Calculated properties

r2SCAN+U run on MgAlVO4 (P41, no. 76), element: Li finished: maximum strain on full Li insertion = 0.8 %, average lithium insertion voltage = 1.21 V, interstitial lithium storage capacity = 155 mAh/g